[r²SCAN+rVV10 with HSE06 band edges] film of cubic TmAu(110) on trigonal GaAsO₄(011̄2) (remark: this method failed a lab check: a barrier's change between two metals on one substrate; 4f levels left out): E_c − E_F at the interface = 0.64 eV, E_F − E_v at the interface = 4.67 eV
[r²SCAN] ReGd₂O₅ [P4/n]: rigidity modulus = 67.2 GPa, Young's modulus (Y) = 175 GPa, Poisson ratio = 0.30, mass density = 9.18 g cm⁻³, bulk modulus (K) = 142 GPa, universal anisotropy = 0.11
[r²SCAN] FeP4 [C2221]: clamped-ion dielectric permittivity ε(∞) = 17.3, phonon contribution to the static permittivity = 5.41, real part of the refractive index = 4.15, optical birefringence = 0.208, below-bandgap Fresnel reflectance = 0.374, electronic dipole polarizability = 14.2 Å³ per formula unit
[r²SCAN] AgCu₂Sr₂ [Immm]: imaginary part of the interband dielectric function at 3 eV = 4.8, imaginary part of the interband dielectric function at 5 eV = 2.9
[r²SCAN] Ti₄BC₂ [Cmcm]: DOS at the Fermi level = 0.53 per eV per atom
[optB86b-vdW] Y2SnTe7 [I4/mmm]: mass density = 6.44 g cm⁻³, decomposition energy ΔE_d (compound minus competing phases) = 80 meV atom⁻¹, DOS at E_F = 0.28 per eV per atom
[r²SCAN] Zr4Ta3 [I4/mmm]: Zr 4d electron count per atom (filled states) = 3.2, centre of gravity of the occupied Zr 4d states with respect to the Fermi energy = -1.39 eV, Ta 5d electron count per atom (filled states) = 4.0, centre of gravity of the occupied Ta 5d states with respect to the Fermi energy = -1.58 eV
[r²SCAN] orthorhombic lithium titanyl phosphate, at 300 K: κ_ph = 3.3 W/(m K), isotope-pure lattice thermal conductivity (LTC) = 3.3 W/(m K), κ_L at 100 nm grain size = 2.8 W/(m K), phonon thermal diffusivity = 1.3 mm²/s, ρc_v = 2.60 MJ/(m³ K), C_v-weighted anharmonic phonon linewidth as % of frequency = 3.7
[GGA-PBEsol] BaScPt2Zn [I-4m2]: lowest zone-centre optic mode frequency (negative when imaginary) = 81.56 cm^-1, ρ_ab (phonon-limited, 300 K) = 32.90 μΩ-cm, phonon-limited resistivity along the c axis at 300 K = 24.36 μΩ-cm, total EPC strength λ = 0.292, electron mean free path (EMFP) at 300 K = 6.883 nm
[r²SCAN+rVV10] Ca2LaBi5 [I4/mmm]: elastic stiffness constant C11 = 65.1 GPa, elastic stiffness constant C12 = 49.0 GPa, elastic stiffness constant C13 = 37.2 GPa, elastic stiffness constant C33 = 81.9 GPa, elastic stiffness constant C44 = 15.0 GPa, elastic stiffness constant C66 = 21.9 GPa
[r²SCAN] ThCdNa₂Te₄ [P2/m]: lowest zone-centre optic mode frequency (negative when imaginary) = 27.42 cm^-1, mean clamped-ion dielectric constant = 7.216, mean long-wavelength refractive index = 2.686
[PET-OMAD-S+D3(BJ) (machine-learned potential)] Sn₃S₅Se [P31m], -1.5% biaxial strain in the (0001) plane: strain energy per atom = 4.406 meV atom⁻¹, mean in-plane normal stress in the tension-positive convention = -2.211 GPa
[r²SCAN with HSE06 band edges] TiGa₄O₈ [C2/m], silicon-on-gallium substitution (Si_{Ga}), site 4i at 0.46 0 0.29 (remark: further charges may be stable): transition level ε(+/0) measured from the VBM = 3.48 eV, donor ionization energy (+/0) = 0.78 eV
[HSE06 + SOC] CdKSb [P4/nmm]: S_undoped(300 K) with DOS scattering = -216 uV/K, S_undoped(600 K) with DOS scattering = -169 uV/K, S_undoped(900 K) with DOS scattering = -154 uV/K
[r²SCAN+rVV10] TiAg₃S₄ [P4̄3m]: reflectivity at 450 nm = 24 %, reflectivity at 550 nm = 15 %, reflectivity at 633 nm = 13 %, reflectivity at 650 nm = 13 %
[r²SCAN+D4] Bi₂Sb₂Se₃ [R3̄m]: compression modulus = 32 GPa
[r²SCAN] Np₂RbF₁₁ [Ibam]: energy offset ΔE to the next same-spin valence band = 0.00 eV
[r²SCAN+rVV10] C₅H₆N₆S₄ [P1̄]: elastic stiffness constant C24 = 0.7 GPa, elastic stiffness constant C25 = -0.2 GPa, elastic stiffness constant C26 = -1.2 GPa, elastic stiffness constant C34 = -2.6 GPa, elastic stiffness constant C35 = -1.0 GPa, elastic stiffness constant C36 = 0.5 GPa
[r²SCAN] Al₈Ni [I4/mmm]: mean atoms-in-molecules (AIM) charge on Ni = -1.30 e, mean atoms-in-molecules (AIM) charge on Al = 0.16 e
[r²SCAN+rVV10 shifted to the HSE06 gap] NbTl₃Se₂S₂ [Fmm2]: theoretical absorption onset relative to the band gap = 0.23 eV, direct absorption onset at α = 10 μm⁻¹ = 2.91 eV, 589 nm absorption coefficient due to k-conserving transitions = 0.00 per μm, ideal solar cell efficiency η (thickness L = 0.5 μm, direct absorption) = 11.8 %
[r²SCAN + SOC] scandia (Sc₂O₃) [R3̄c], mobile electrons: maximum power factor per unit relaxation time (PF/τ) at 300 K = 40 ×10¹⁰ W/(m K² s), maximum power factor per unit relaxation time (PF/τ) at 600 K = 65 ×10¹⁰ W/(m K² s), maximum power factor per unit relaxation time (PF/τ) at 900 K = 74 ×10¹⁰ W/(m K² s)
[r²SCAN] LiPr2(CN2)2F3 [C2/c]: Fröhlich coupling constant α for electrons = 3.69, stabilisation energy of the electron polaron = 207 meV, polaron mass for electrons = 3.2 m₀, average LO phonon energy = 53 meV
[r²SCAN] NbCu₃TeSe₃ [R3m] (remark: signs depend on the cell's orientation): electro-optic tensor element r33 = -1.40 pm/V, electro-optic tensor element r13 = 0.92 pm/V, electro-optic tensor element r51 = 0.67 pm/V, electro-optic tensor element r22 = 0.32 pm/V
[r²SCAN+U] VFeF₆ [R3̄]: distance to the convex hull = 1 meV atom⁻¹, mass density = 3.66 g cm⁻³
[r²SCAN+rVV10 shifted to the HSE06 gap] C₂H₆ClN₃OS [P2₁/c]: RI at 589 nm (vibration direction 25° from a) = 1.74, index of refraction along b at a wavelength of 589 nm = 1.76, n(589 nm) at 32° from c = 1.88
[r²SCAN + SOC] Zr4FeCo3 [I4/mmm]: Fe orbital moment for magnetization along the c axis = 0.022 μ_B
[MACE-MPA-0 (machine-learned potential)] Sc₄SrBaO₈ [P1]: lowest zone-centre optic mode frequency (negative when imaginary) = 48.97 cm^-1
[r²SCAN] In₂Pt₂Y [P3̄m1]: minimum platinum–indium bond distance d_min = 2.67 Å, minimum yttrium–platinum bond distance d_min = 2.91 Å
[r²SCAN] AlInN₂ [Pna2₁]: thermal-expansion term (dE_g/dT)_TE at 300 K = -0.05 meV/K, thermal-expansion term of the zero-point band-gap renormalisation = -36 meV, ΔE_g(300 K) from thermal expansion (incl. zero-point) = -41 meV
[DFT-LDA] Zn₆Fe [Fm3̄m], spins ferromagnetic: magnetic moment = 0.14 μB per atom
[vdW-DF3-opt2] Al₂In₂SbAs₃ [P4̄m2], -1.5% uniaxial strain along [001]: atomic volume = 27.2 Å^3/atom
[EAM (force field)] AuPt [R3̄m] (remark: without LO-TO splitting): maximum zone-center phonon frequency (no LO-TO splitting) = 144 cm^-1